First-principles data

compound	space group	functional	conventional cell volume [Å³]	number of formula units Z
WSe3	#221	r2SCAN	118.5	1